Calculated properties

According to PBE+U, Sb2Ti2V2O11 in No. 12 has a volume of the conventional unit cell (34 atoms) of 416.8 Å³.